Calculated properties

crystal	space group	theory	average volume of lithium atoms by Bader partitioning [Å3]	average volume of magnesium atoms by Bader partitioning [Å3]	average volume of gold atoms by Bader partitioning [Å3]
Li5MgAu6	P2/m	r²SCAN	3.2	5.5	27.0